First-principles data

We ran DFT-r2SCAN on Zr2GeAs3 (P-4m2) and found that its mean interband ε2 from 800 to 2500 nm is 24.
When amorphous Al0.49Si0.34La0.17O1.48N0.13 is calculated with r2SCAN+rVV10 (remark: a learned potential made the glass; this method failed its lab check; its conductivities tend to be low), the Allen-Feldman thermal conductivity (100 K) is 0.404 W/(m K), the Allen-Feldman thermal conductivity (150 K) is 0.597 W/(m K), the Allen-Feldman thermal conductivity (200 K) is 0.741 W/(m K), the Allen-Feldman thermal conductivity (250 K) is 0.846 W/(m K), the Allen-Feldman thermal conductivity (400 K) is 1.03 W/(m K) and the Allen-Feldman thermal conductivity (500 K) is 1.09 W/(m K).
When p-type carriers in monoclinic Bi2Hg3S2Cl8 (C2/m, No. 12) is calculated with HSE06 with spin–orbit coupling, the Seebeck coefficient at 600 K (doping 1e+18 per cm³) is 717 μV/K, the Seebeck coefficient at 600 K (doping 1e+19 per cm³) is 518 μV/K, the Seebeck coefficient at 600 K (doping 1e+20 per cm³) is 320 μV/K and the Seebeck coefficient at 600 K (doping 1e+21 per cm³) is 120 μV/K.
When Y2ScAlN (P4/mmm) is calculated with DFT-r2SCAN, the reflectance (450 nm) is 52 %, the reflectance (550 nm) is 55 %, the reflectance (633 nm) is 53 % and the reflectance (650 nm) is 51 %.